[HSEsol] BeTe (space group F-43m): theoretical band gap = 2.54 eV; vs measured: band gap = 2.8 eV (indirect)
[r2SCAN+U] Tl2NiF4 (space group I4/mmm): D_calc = 7.83 g/cm³, ΔE vs. competing phases = -12 meV atom⁻¹